Calculated properties

r2SCAN with HSE06 band edges gives a Tb substitutional on Ag in AgCu$_{2}$PSe$_{4}$ (I$\bar{4}$2m, No. 121) (in the growth environment that most promotes this defect) (remark: further charges may be stable) a formation energy with Fermi level in mid gap of 2.44 eV.